Computed values

We ran DFT (r2SCAN) on Cu$_2$SiSe$_2$S (#36) and found that its mean on site force constant (Cu) is 67 N/m, its mean on site force constant (Si) is 222 N/m, its mean on site force constant (Se) is 159 N/m and its mean on site force constant (S) is 155 N/m.
We ran r2SCAN+U on RuCoBi$_2$O$_8$ (#65) and found that its mean on site force constant (Bi) is 343 N/m, its mean on site force constant (Co) is 167 N/m, its mean on site force constant (Ru) is 437 N/m and its mean on site force constant (O) is 170 N/m.